First-principles data

crystal; space group; case; method; γ [mJ/(mol K²)]
trigonal CN3Ta2V2; P3m1, No. 156; -; PBEsol+DMFT; 22.024
tetragonal BCoLaN(100) slab; P4/nmm, No. 129; 16.6 Å thick layer; PBEsol+DMFT; 2.884